Calculated properties

NbGaSb (space group P4/nmm), (100) surface
functional: DFT (r2SCAN)
ΔE_ads of undissociated CH₄ at the r²SCAN level: -0.30 eV